Simulation summary

According to r2SCAN, Ca2N on CdS(0001) has an areal energy density of the interface of -2.66 J m⁻². At the r2SCAN+rVV10 level, a (100) slab of Ca2ScHfBi4 (P2/m, No. 10) (Bi-terminated, with CaHf beneath) shows a work function φ of 4.74 eV. At the r2SCAN with HSE06 band edges level, interstitial H in BaWTeO5F2 (P21/c) (in the growth that favours it most) shows a defect formation enthalpy with the Fermi energy at midgap of 0.31 eV. According to r2SCAN, Ba2HfOS3 (Immm, No. 71) has an ω_max of 687 cm^-1, a highest LO phonon frequency at Γ of 524 cm^-1, a centroid of the phonon DOS of 184 cm^-1, a TD derived from the average phonon frequency of 353 K, a maximum phonon gap of 17 cm^-1 and a zero-point energy correction of 34.3 meV/atom. According to r2SCAN+rVV10, monolayer SnO on HfN(100) has an ideal work of separation (unrelaxed) of 1.095 J m⁻², a monolayer–substrate separation of 2.969 angstrom, a contact work function of 2.254 eV and a change in vacuum level upon adsorption of the 2D material of 1.296 eV. According to r2SCAN, ZrTi2In5 (I4/mmm, No. 139) has a formation enthalpy of -0.30 eV atom⁻¹. According to r2SCAN+U, Li4BiMnO6 (C2, No. 5) has a net magnetic moment μ of 0.00 μB/atom. At the r2SCAN+rVV10 level, C12H11IO (P-1, No. 2) shows an energy above hull (E_hull) of 206 meV/atom, a cohesive energy of the solid of 4.94 eV atom⁻¹, a mass per unit volume of 1.95 g/cm3 and a SOC-corrected formation energy of -0.041 eV atom⁻¹. At the PBEsol level, Ti2Cu3Ga (R-3m, No. 166) shows a wavenumber of the lowest-lying optical phonon at the Brillouin zone centre (negative if imaginary) of 100.5 cm^-1. At the r2SCAN level, Y2Ni3CuSn4 (P-4m2, No. 115) shows an optical dielectric constant (real part, 633 nm) of 0.03 and an imaginary part of the dielectric function at 633 nm of 11. At the r2SCAN level, La2CuGeN (P21/m, No. 11) shows a bare Drude plasma energy of 2.06 eV, a smallest eigenvalue of the unscreened plasma frequency tensor of 1.28 eV, a lowest plasmon excitation energy of 12.96 eV, a solar absorptivity of the opaque material of 59 %, a light transmittance τv of a 10 nm layer of 42 % and a hyperbolic spectral bandwidth Δ(ħω) of 0.00 eV. According to mBEEF, FeAu5Ag2 (I4/mmm, No. 139) has a density of states within about 0.2 eV of the Fermi energy of 0.710 states/eV per atom, a spin polarization near EF of -63.74 % and a largest atomic spin magnetic moment of 3.321 Bohr magnetons. At the PBEsol level, YLaPdCu (F-43m, No. 216) shows a C44 of 20.94 GPa, an orientationally averaged unscreened plasma frequency of 4.691 eV, an orientationally averaged ρλ figure of merit of 11.32 10⁻¹⁶ Ω m², a Poisson's ratio (Hill) of 0.369, a longitudinal acoustic velocity (polycrystalline average) of 3.789 km/s and a vt (polycrystal) of 1.724 km/s. At the r2SCAN level, V2CrFe (P4/mmm, No. 123) shows a reflectivity (450 nm) of 56 %, a reflectivity (550 nm) of 55 %, a reflectivity (633 nm) of 53 % and a reflectivity (650 nm) of 53 %. At the r2SCAN level, Sc2Cr3Si4 (P41212) shows a Sc 3d orbital occupancy per atom of 2.0, a mean energy of the filled scandium 3d states measured from the Fermi level of -2.43 eV, a Cr 3d orbital occupancy per atom of 5.3, a mean energy of the filled chromium 3d states measured from the Fermi level of -2.02 eV, a Si 3p orbital occupancy per atom of 3.0 and a mean energy of the filled silicon 3p states measured from the Fermi level of -3.54 eV. At the r2SCAN + spin-orbit coupling level, BiRe2O6 (C2/c, No. 15) (remark: The undoped crystal's own electrons and holes change the coefficient by 10 μV/K or more up to 10²¹ per cm³ at 300 K, up to 10²¹ at 600 K and up to 10²¹ at 900 K, and the second set's often at heavier doping and lower temperature too. Those values, of which some even have their sign reversed, hang on the overlap, and on giving electrons and holes the same relaxation time. r2SCAN can close a real gap. HSE06 gives these bands no gap) shows a Seebeck coefficient S of the undoped material at 300 K along the principal axis of lowest conductivity of 0 μV K⁻¹, a Seebeck coefficient S of the undoped material at 600 K along the principal axis of lowest conductivity of 6 μV K⁻¹ and a Seebeck coefficient S of the undoped material at 900 K along the principal axis of lowest conductivity of 9 μV K⁻¹. According to r2SCAN+rVV10 with dielectric-dependent hybrid r2SCAN band edges, P-4m2 AlGaAs2(112) [zincblende (110)] on I-42d ZnSnP2(110), fit 3 (remark: not checked against measurements) has a VBO (AlGaAs2 − ZnSnP2) of 0.02 eV and a CBO (AlGaAs2 − ZnSnP2) of 0.10 eV. At the r2SCAN+rVV10 level, C7H4Ag2O6S (C2/c) shows a Vzz at the S nucleus of -1.81 ×10²¹ V/m², an EFG asymmetry parameter η at the S site of 0.69, a S quadrupolar coupling constant CQ (absolute value) of 3.04 MHz and a S NQR frequency ν_NQR (highest line) of 1.64 MHz. At the r2SCAN level, neutral V_Fe in NbFe6Ge6 (P6/mmm, No. 191) (in the iron-rich limit) shows a formation enthalpy of 0.46 eV. At the r2SCAN+U+rVV10 level, Mn(CO3)(O2) (P1, No. 1) shows a mass per unit volume of 2.86 g/cm3. According to r2SCAN+rVV10, non-crystalline titanium germanium oxide (Ti0.67Ge0.33O2) (remark: a learned potential made the glass; this method failed its lab check; its conductivities tend to be low) has a kAF (T = 600 K) of 1.07 W m-1 K-1. At the QSGW level, LiTlS (P3m1, No. 156) shows a calculated band-gap energy of 2.64 eV. According to HSE06, MnFeO3 (Ibca) has a size of the largest magnetic moment inside any iron atomic sphere of 4.03 Bohr magnetons and a size of the largest magnetic moment inside any manganese atomic sphere of 3.35 Bohr magnetons. According to r2SCAN, Sr2PdH6 (I4/mmm, No. 139) has a solar absorptivity of the opaque material of 44 %, a hyperbolic spectral bandwidth Δ(ħω) of 2.33 eV and an average interband ε₂ between 800 and 2500 nm of 3.5. At the LDA level, Fe4PtPdNi2 (Cmmm, No. 65) (at a pressure of 5 GPa) shows a density of states within about 0.2 eV of the Fermi energy of 0.704 states/eV per atom, a spin polarization near EF of -18.88 %, a largest atomic spin magnetic moment of 2.567 Bohr magnetons and an orbital contribution to the magnetic moment of the most magnetic element of 0.057 Bohr magnetons. At the r2SCAN + spin-orbit coupling level, Ti6MnAs2 (P-62m, No. 189) shows a MAE/V of 0.11 MJ/m³, a magnetocrystalline energy of 0.10 meV per magnetic atom, an anisotropy field of 1.0 T, a magnetic hardness parameter √(K/(μ₀M_s²)) of 1.35, an upper bound on (BH)_max of 16 kJ/m³ and a magnetic polarization J (spin only) of 0.28 T. At the r2SCAN level, ZrNi3Ga2 (P63/mmc, No. 194) (remark: the magnetic order is undecided) shows a largest local moment of 0.25 Bohr magnetons, a saturation magnetisation μ_0M_s of 0.00 T, an absolute value of the spin polarization at EF of 0.00 % and an E(lowest non-FM order) − E(FM) of -2 meV per magnetic atom. According to HSE06, W2Mo4C5Si (P3m1) has a density of states within about 0.4 eV of the Fermi energy of 0.244 states/eV per atom, a modulus of rigidity (Hill average) of 226.2 GPa, a modulus of elasticity (Hill average) of 560.9 GPa, a C11 of 590.5 GPa, a C12 of 251.0 GPa and a C13 of 195.8 GPa. At the HSE06+D3 level, stannite Cu2CdSiTe4 (I-42m) shows a formation enthalpy of -0.22 eV atom⁻¹. According to HSE06, the (H_i + F_O) complex in corundum (aluminium oxide) has an association energy (> 0 is attractive) for F_O^+ + H_i^+ → (F_O-H_i)^2+ of -0.12 eV, an association energy (> 0 is attractive) for F_O^+ + H_i^- → (F_O-H_i)^0 of 0.99 eV and an association energy (> 0 is attractive) for F_O^- + H_i^- → (F_O-H_i)^2- of 0.58 eV. At the r2SCAN level, Fe3NiB2 (Fmm2, No. 42) shows a bare Drude plasma energy of 4.12 eV, a smallest eigenvalue of the unscreened plasma frequency tensor of 4.04 eV, a lowest plasmon excitation energy of 23.19 eV, a solar absorptivity of the opaque material of 41 %, a light transmittance τv of a 10 nm layer of 22 % and a hyperbolic spectral bandwidth Δ(ħω) of 0.00 eV. At the r2SCAN level, Mg3Ga (Pm-3m, No. 221) shows an imaginary part of the dielectric constant due to interband transitions at 0.5 eV of 52, an imaginary part of the dielectric constant due to interband transitions at 0.75 eV of 30, an imaginary part of the dielectric constant due to interband transitions at 1 eV of 38, an imaginary part of the dielectric constant due to interband transitions at 1.25 eV of 39, an imaginary part of the dielectric constant due to interband transitions at 1.5 eV of 39 and an imaginary part of the dielectric constant due to interband transitions at 2 eV of 18.